Simulation summary

[r2SCAN meta-GGA] NaCo2S2 (space group Pnma, orthorhombic): volume of the unit cell = 325.0 Å³, number of atoms in the cell = 20, volume per atom = 16.25 Å³
[HSE06 hybrid DFT] dihafnium sulfide (Hf2S) (space group P-3m1, trigonal): conventional cell volume = 57.94 Å³, number of atoms in the cell = 3
[HSE06 hybrid DFT] Ta2AuZn (space group P4/mmm, tetragonal): conventional cell volume = 66.40 Å³, number of formula units Z = 1
[r2SCAN meta-GGA] BaS4O13 (space group C2/c, monoclinic): volume of the unit cell (Z = 4) = 1051 Å³
[optB86b-vdW] Dy7InI8Cl16 (space group P2, monoclinic): unit-cell volume (Z = 1) = 1076 Å³
[r2SCAN meta-GGA] BaPb2HgF8 (space group Pmmm, orthorhombic): unit cell volume (12 atoms) = 205.0 Å³, volume per atom = 17.08 Å³
[r2SCAN meta-GGA] Os2TiGe (space group Fm-3m, cubic): unit cell volume = 225.3 Å³, number of atoms in the cell = 16, volume per atom = 14.08 Å³
[DFT (PBEsol)] Zr3Co2PtAl3 (space group P-62m, hexagonal): volume of the conventional unit cell (9 atoms) = 144.7 Å³
[SevenNet-0 (machine-learned potential)] hexasodium disilicate (Na6Si2O7) (space group P2/c, monoclinic): unit cell volume = 410.6 Å³, number of atoms in the cell = 30, volume per atom = 13.69 Å³
[DFT (PBE)] CuCr2B2O10 (space group C2, monoclinic): unit cell volume = 432.6 Å³, number of atoms in the cell = 30, volume per atom = 14.42 Å³
[r2SCAN meta-GGA] GaPO2S2 (space group P1, triclinic): volume of the unit cell (6 atoms) = 115.1 Å³
[AM05] Rb3CrBr6 (space group I4/mmm, tetragonal): volume of the unit cell = 795.9 Å³, number of atoms in the cell = 20
[HSE06 hybrid DFT] TaCu3 (space group Fm-3m, cubic): unit cell volume (16 atoms) = 211.7 Å³
[r2SCAN meta-GGA] KSc5Ir4Ag2 (space group P4/mmm, tetragonal): cell volume V (12 atoms) = 225.4 Å³
[DFT (PBEsol)] YSc4InN6 (space group Pm): unit cell volume = 143.0 Å³, number of formula units Z = 1, volume per atom = 11.92 Å³
[DFT-LDA] AgC2N3 (space group Cmcm): cell volume (Z = 4) = 298.1 Å³, volume per atom = 12.42 Å³
[PBE+D3] FeSb2O4 (space group P42/mbc, tetragonal) (remark: D3 may have made this false): unit cell volume = 445.2 Å³, number of formula units Z = 4
[SevenNet-l3i5 (machine-learned potential)] Ni4Fe4CoPd5 (space group Pm, monoclinic): cell volume (Z = 1) = 179.5 Å³, volume per atom = 12.82 Å³
[DFT (PBEsol)] tetragonal tungsten silicide: unit cell volume (Z = 2) = 80.22 Å³, volume per atom = 13.37 Å³
[PET-OMat-S (machine-learned potential)] Y3Ag4Al2 (space group C2/m, monoclinic): cell volume = 395.4 Å³, number of formula units Z = 2
[DFT (PBEsol)] WSb2S (space group C2/m, monoclinic): cell volume V = 372.6 Å³, number of atoms in the cell = 16
[HSE06 hybrid DFT] InGa2AlAs4 (space group I-4, tetragonal): conventional cell volume (16 atoms) = 384.9 Å³
[r2SCAN meta-GGA] Al5PNAsSb2 (space group Cm, monoclinic): unit cell volume = 428.9 Å³, number of formula units Z = 2
[HSE06 hybrid DFT] Ba2Zn2GePb (space group Amm2, orthorhombic): unit-cell volume (12 atoms) = 368.4 Å³, volume per atom = 30.70 Å³
[HSE06 hybrid DFT] TcAs4 (space group Cc, monoclinic): unit cell volume (40 atoms) = 763.2 Å³, volume per atom = 19.08 Å³
[HSE06 hybrid DFT] HgB2SnO6 (space group R-3): volume of the conventional unit cell (hexagonal axes) = 332.6 Å³, number of formula units Z = 3
[GFN1-xTB (tight binding)] LiCuAg2Cl4 (space group Fmm2, orthorhombic): unit cell volume = 734.4 Å³, number of formula units Z = 4
[r2SCAN meta-GGA] TlGeTaS5 (space group P-1, triclinic): volume of the unit cell (Z = 2) = 392.5 Å³
[r²SCAN+SOC] Au2Ge2BiSb (space group Pm): volume of the conventional unit cell (Z = 1) = 137.6 Å³
[DFT (PBE)] ZrTaSi2 (space group Pmmm, orthorhombic): unit cell volume = 67.82 Å³, number of formula units Z = 1
[revTPSS] Mg4Ni (space group I4/m, tetragonal): unit cell volume (10 atoms) = 186.0 Å³, volume per atom = 18.60 Å³
[r2SCAN meta-GGA] Cu7Sn4ReSe4S8 (space group P1): unit cell volume = 518.4 Å³, number of atoms in the cell = 24, volume per atom = 21.60 Å³